Simulation summary

| crystal | space group | system | method | remark | mean electron effective mass [m_e] |
|---|---|---|---|---|---|
| monoclinic ZrS2Br2 | C2/m | - | rVV10 | doubtful | 1.55 |
| trigonal Zr3Sn2S3Se7 | P3m1 | - | rev-vdW-DF2 | - | 0.44 |
| orthorhombic Na3AlAs2 | Ibam | - | r2SCAN | - | 0.19 |
| trigonal SrBeAsH | P3m1 | - | r2SCAN | - | 0.54 |
| monoclinic Cs2Sc2NpS6 | C2/m | - | r2SCAN+rVV10 | - | 4.60 |
| C12H12I2N2Zn | C2/c | - | r2SCAN+rVV10 | - | 14.00 |
| tetragonal RbBe4P3 | P4/mmm | - | r2SCAN | - | 0.40 |
| monoclinic CaRuCdH6 | Cm | - | PBEsol | - | 0.71 |
| SmSeCl | Pmmn | - | r2SCAN+rVV10 | - | 0.83 |
| triclinic C12H7Cl4NO2S | P-1 | - | r2SCAN+rVV10 | - | 2.50 |
| monoclinic InGa3Al4As8 | C2 | external pressure of 3 GPa | PBEsol | - | 0.16 |
| rhombohedral BeHg2ZnTe4 | R3m | - | r2SCAN | - | 0.05 |
| triclinic MgV4O4(PO4)4 | P-1 | - | r2SCAN+U | - | 5.30 |
| AcZn2PN4 | I-42m | - | r2SCAN | - | 0.28 |
| TiCl2 | Fmm2 | +1% biaxial strain in the (010) plane | LDA | doubtful | 1.00 |
| rhombohedral F | R-3m | external pressure of 6 GPa | HSE06+D3 | doubtful: two programs disagree under rVV10 | 1.19 |
| C14H16FeN2O6 | P21/c | - | r2SCAN+rVV10 | - | 13.00 |
| monoclinic C10H10V | P21/c | - | r2SCAN+rVV10 | - | 5.10 |
| triclinic Mn9(PO4)8 | P-1 | - | r2SCAN+U | - | 33.00 |
| Cs5PtO2Se | P4/mmm | - | r2SCAN+rVV10 | - | 7.80 |
| MgCr2O7 | P21 | - | r2SCAN | - | 11.00 |
| HfTeSe2S2 | P-1 | - | r2SCAN+D3(BJ) | doubtful | 0.18 |
| tetragonal La3O4At | P4/mmm | - | SG4 | - | 0.28 |
| ZrTeSe2 | P21/c | - | HSE06 with spin-orbit coupling where it matters, over all directions | - | 0.28 |